DFT results

| crystal | functional | VBM of Cu<sub>3</sub>TaS<sub>4</sub> relative to LuN [eV] | CBM of Cu<sub>3</sub>TaS<sub>4</sub> relative to LuN [eV] |
|---|---|---|---|
| Fm-3m LuN(100) with a P-43m Cu<sub>3</sub>TaS<sub>4</sub>(100) overlayer | r2SCAN+rVV10 with HSE06 band edges | -1.32 | 0.47 |